{"formula": "Ba3Ge2Te6", "sg": "I4/mmm", "xc": "r2SCAN+rVV10", "shortest Ge–Te distance [Å]": 2.61, "shortest Ba–Te distance [Å]": 3.49}
{"formula": "AlCeLa2Br3", "sg": "P4/mmm", "xc": "r2SCAN+rVV10", "shortest Ce–Al distance [Å]": 3.06, "shortest La–Br distance [Å]": 3.06}
{"formula": "ZnRh3CaSi", "sg": "P-6m2", "xc": "r²SCAN", "shortest Rh–Si distance [Å]": 2.40, "shortest Rh–Zn distance [Å]": 2.46, "shortest Ca–Zn distance [Å]": 3.26}
{"formula": "Ti4BiN2S", "sg": "P-6m2", "xc": "r²SCAN", "shortest Ti–N distance [Å]": 2.11, "shortest Ti–S distance [Å]": 2.53, "shortest Bi–Ti distance [Å]": 2.97}
{"formula": "BiCsGeTe3", "sg": "P21/m", "xc": "r2SCAN+rVV10", "shortest Ge–Te distance [Å]": 2.68, "shortest Bi–Te distance [Å]": 3.06, "shortest Cs–Te distance [Å]": 3.83}
{"formula": "ZnRh2La2", "sg": "P4/mbm", "xc": "r²SCAN", "shortest La–Rh distance [Å]": 2.82, "shortest Rh–Zn distance [Å]": 2.87}
{"formula": "ferroelectric colemanite (CaB3O4(OH)3·H2O)", "xc": "r²SCAN", "shortest H–O distance [Å]": 0.96, "shortest B–O distance [Å]": 1.36, "shortest Ca–O distance [Å]": 2.39}
{"formula": "CaPO3F·2H2O", "sg": "P-1", "xc": "r2SCAN+rVV10", "shortest H–O distance [Å]": 0.97, "shortest P–O distance [Å]": 1.51, "shortest P–F distance [Å]": 1.60, "shortest Ca–O distance [Å]": 2.30}
{"formula": "AlMo3B4", "sg": "Pmmm", "xc": "r²SCAN", "B–B nearest-neighbor distance [Å]": 1.81, "shortest Mo–B distance [Å]": 2.27, "shortest Al–B distance [Å]": 2.32}
{"formula": "AlIn3La3Ge2", "sg": "P-62m", "xc": "r²SCAN", "shortest In–Al distance [Å]": 2.93, "shortest In–Ge distance [Å]": 2.96, "shortest La–Al distance [Å]": 3.10}
{"formula": "RuPdBaO6", "sg": "P312", "xc": "r²SCAN", "shortest Ru–O distance [Å]": 1.92, "shortest Pd–O distance [Å]": 1.98, "shortest Ba–O distance [Å]": 2.67}
{"formula": "Zn9Pd2Ba", "sg": "I41/amd", "xc": "r²SCAN", "shortest Pd–Zn distance [Å]": 2.59, "shortest Ba–Zn distance [Å]": 3.41}
{"formula": "PbSn3Te4", "sg": "Cmmm", "xc": "r2SCAN+rVV10", "shortest Sn–Te distance [Å]": 3.15, "shortest Pb–Te distance [Å]": 3.22}
{"formula": "PdGe3Te4", "sg": "Imm2", "xc": "r2SCAN+rVV10", "shortest Pd–Te distance [Å]": 2.76, "shortest Ge–Te distance [Å]": 2.77}
{"formula": "Ag2OF", "sg": "Imma", "xc": "r²SCAN", "shortest Ag–O distance [Å]": 2.14, "shortest Ag–F distance [Å]": 2.16}
{"formula": "N2H9InP2O8", "sg": "Fdd2", "xc": "r²SCAN", "shortest N–H distance [Å]": 1.03, "shortest H–O distance [Å]": 1.20, "shortest P–O distance [Å]": 1.52, "shortest In–O distance [Å]": 2.11}